Simulation summary

[rVV10] AlB2Sb3 (P3m1): unit-cell volume = 248.5 Å³, number of formula units Z = 2
[GGA-PBEsol] Sc₅GaP₆ (P4/mmm): unit-cell volume (12 atoms) = 216.5 Å³
[GGA-PBEsol] Yb2AgRu3Si4 (C222): unit-cell volume = 330.7 Å³, number of formula units Z = 2
[r²SCAN] B2 CoGa (Pm-3m): unit-cell volume (Z = 1) = 23.02 Å³